Calculated properties

Experiment gives LaTe (Fm-3m) a linear thermal expansion coefficient of 18 10⁻⁶/K (293 to 573 K, X-ray). rock-salt LaTe [Fm-3m] was studied in PET-OMAD-S (machine-learned potential), where its average linear thermal expansion coefficient at 300 K equals 5.442 ppm/°C, its Grüneisen constant γ at 300 K equals 1.025, its heat capacity at constant pressure (300 K) equals 49.20 J/(mol K) and its S_298.15 equals 99.72 J/(mol K). Measurements on ZnSe (F-43m) find a linear thermal expansion coefficient of 7.6 10⁻⁶/K (300 K), a Grüneisen parameter of 0.75 (high-temperature value, thermal expansion), a heat capacity of 49 J/(mol K) (polycrystal, CVD) and a standard entropy of 16.8 cal/(mol K) (298 K). ZnSe was studied in DFT (PBEsol), where its average linear thermal expansion coefficient at 300 K equals 7.028 ppm/°C, its Grüneisen constant γ at 300 K equals 0.787, its heat capacity at constant pressure (300 K) equals 47.52 J/(mol K) and its S_298.15 equals 72.50 J/(mol K).